Calculated properties

[HSE06] InGaZnO4 (P2/m), Hf on In's site next to a vacancy of Ga, an ordered alloy (remark: Hf_In–v_Ga can rearrange into a lower defect; v_Ga can rearrange into a lower defect): binding energy of the complex (energy released on pairing) for Fermi energy at the conduction band edge = 1.11 eV
[r2SCAN with HSE06's shift] amorphous Si65N35 at 2.403 g/cm³ (remark: a learned potential made the glass; this method failed a lab check: refractive index): optical constant n at 633 nm = 3.072